formula & space group & functional & spin splitting at the conduction edge in HSE06 [meV] & band gap with spin-orbit coupling in HSE06 [eV] & spin splitting at the valence edge in HSE06 [meV] & linear coefficient of the valence edge's spin splitting in HSE06 [eV Å] & excess of the least direct gap over the band gap with spin-orbit coupling in HSE06 [eV] & valley splitting of the valence edge in HSE06 [meV] \\
\hline
PoCO3 & R3m & HSE06 with spin-orbit coupling & 172 & 2.33 & 0.000 & 0.01 & 0.86 & 0.000 \\